crystal & space group & system & functional & result \\
\hline
CoPd$_3$ & R$\bar{3}$m, rhombohedral & (11$\bar{2}$0) surface plane, d$_{slab}$ = 8.1 Å & DFT (PBEsol) & avg. NN distance r$_{NN}$ 2.517 Å; film thickness (nucleus to nucleus) 6.714 Å; smallest interatomic separation 2.339 Å \\
ScHf$_2$Ir$_4$Zn & R$\bar{3}$m, rhombohedral & - & r2SCAN meta-GGA & ρλ along the worst axis 15.8 ×10⁻¹⁶ Ω m²; spin polarisation of the current 78 % \\